Calculations on the BAs(001)/La3Sn7 interface with r2SCAN with HSE06 band edges (remark: this method failed its lab check) yield an n-type SBH of 1.18 eV and a p-type SBH of 0.58 eV.
Calculations on Y2In on ZnO(10-10) with r2SCAN with HSE06 band edges (remark: this method failed its lab check) yield an n-type SBH of -0.06 eV and a p-type SBH of 2.56 eV.